Calculated properties

SrMgZn11 (C2/m) | r²SCAN | C_abs/V of a small sphere in water (400–700 nm) 8.2 μm²/μm³ | C_abs/V of a small sphere in water (700–1350 nm) 2.4 μm²/μm³
tetragonal La2Pd4BiAs3 (P-4m2) | r²SCAN | C_abs/V of a small sphere in water (400–700 nm) 18 μm²/μm³ | C_abs/V of a small sphere in water (700–1350 nm) 6.9 μm²/μm³
tetragonal Ta3Sn (P4/mmm) | r²SCAN | C_abs/V of a small sphere in water (400–700 nm) 11 μm²/μm³ | C_abs/V of a small sphere in water (700–1350 nm) 4.1 μm²/μm³
orthorhombic Rh5PtZn6 (Cmmm) | r²SCAN | C_abs/V of a small sphere in water (400–700 nm) 19 μm²/μm³ | C_abs/V of a small sphere in water (700–1350 nm) 7.3 μm²/μm³